According to r²SCAN+rVV10, TlAgCu2S2 (C2/m) has a volume of the conventional unit cell of 455.0 Å³ and a number of formula units Z of 4.

According to PET-MAD-S 1.6 (machine-learned potential), Y3Au2Ge4 (C2/m) has a conventional cell volume (Z = 2) of 382.6 Å³ and a volume per atom of 21.25 Å³.

At the MACE-MPA-0+D3(BJ) (machine-learned potential) level, PbSrTi2O6 (Fm-3m) shows a unit-cell volume of 487.4 Å³, a number of formula units Z of 4 and a volume per atom of 12.18 Å³.

According to LDA, CsRbK2ZnAs2 (R3m) has a unit cell volume (hexagonal axes) of 775.8 Å³, a number of formula units Z of 3 and a volume per atom of 36.94 Å³.

At the r²SCAN level, FeN (F-43m) shows a unit-cell volume of 87.28 Å³ and a number of formula units Z of 4.

According to r²SCAN, SrMg5Ni2 (Immm) has a cell volume V (16 atoms) of 346.7 Å³ and a volume per atom of 21.67 Å³.

According to r²SCAN, Y2Ir5P2 (R-3m) has a conventional cell volume (hexagonal axes, Z = 6) of 895.9 Å³.

At the r²SCAN level, K2CN2 (C2/m) shows a unit-cell volume of 179.1 Å³ and a number of formula units Z of 2.

At the HSE level, TaRh5 (Cmmm) shows a unit cell volume (Z = 2) of 168.8 Å³.

At the PET-OMat-S (machine-learned potential) level, InGa4Al2Sb7 (R3m) shows a unit cell volume (hexagonal axes, 42 atoms) of 1301 Å³.

According to GGA-PBEsol, La2ZnTiO6 (Fm-3m) has a volume of the unit cell of 478.5 Å³ and a number of atoms in the cell of 40.

At the SevenNet-0 (machine-learned potential) level, Pb3CdS4 (Pmmm) shows a cell volume V (8 atoms) of 204.2 Å³.

At the LAK level, NaAuSe (P4/nmm) (remark: doubtful: the cell isn't fully relaxed) shows a unit cell volume of 134.3 Å³, a number of atoms in the cell of 6 and a volume per atom of 22.38 Å³.

At the r²SCAN level, Au2SiBi (R-3m) shows a unit cell volume (hexagonal axes) of 253.2 Å³ and a number of atoms in the cell of 12.

At the GGA-PBEsol level, Ti4Si3Ge (Pmmm) shows a conventional cell volume of 116.0 Å³ and a number of formula units Z of 1.

At the GGA-PBE level, Pt8PI (P-4) shows a cell volume V (10 atoms) of 168.8 Å³.

According to vdW-DF-cx, PbSe2 (P6_3mc) has a cell volume (Z = 2) of 156.4 Å³.

According to MS1, RaCaPd2O6 (P3m1) has a volume of the conventional unit cell (10 atoms) of 152.0 Å³.

According to r²SCAN, La2InO (P4/nmm) has a cell volume V (8 atoms) of 216.7 Å³.

At the r²SCAN level, TlCrGeS4 (P2/m) shows a volume of the conventional unit cell of 162.8 Å³ and a number of formula units Z of 1.

At the MACE-MPA-0 (machine-learned potential) level, NpNi2Ge2 (I4/mmm) (remark: not the ground state) shows a unit cell volume of 162.5 Å³ and a number of formula units Z of 2.

At the PET-OMat-S (machine-learned potential) level, W6Mo (P-1) shows a unit-cell volume (Z = 1) of 112.8 Å³.

According to r²SCAN, NaMo2OF5 (C2) has a cell volume V (Z = 2) of 253.4 Å³.

According to MACE-MPA-0 (a learned potential that was trained on PBE), at its own relaxed structure and not DFT's, IrSn2 (Fm-3m) has a volume of the unit cell (12 atoms) of 261.7 Å³ and a volume per atom of 21.81 Å³.